Simulation summary

According to r2SCAN+rVV10 shifted to the HSE06 gap, ThCdBr6 (No. 148) has a direct absorption onset at α = 1 μm⁻¹ of 4.21 eV, a calculated offset of the absorption onset above the band gap of 0.11 eV, a direct absorption onset at α = 10 μm⁻¹ of 4.48 eV, a direct absorption coefficient at 589 nm of 0.00 per μm and a maximum theoretical PV efficiency for a 0.5-micrometer-thick absorber (direct absorption only) of 0.0 %.